Task: estimate the LAK result for CaRhO6I (P312).
Answer: volume of the unit cell (9 atoms) 117.8 Å³ and volume per atom 13.09 Å³

Task: estimate the rev-vdW-DF2 result for α-Hg2MoO4.
Answer: volume of the unit cell (28 atoms) 462.6 Å³

Task: estimate the DFT (r2SCAN) result for Ag2BaMg4 (P42/mnm).
Answer: volume of the unit cell 348.7 Å³ and number of formula units Z 2

Q: What does r2SCAN+rVV10 give for Ca2PCl (C2/c)?
A: The volume of the unit cell (32 atoms) is 791.4 Å³.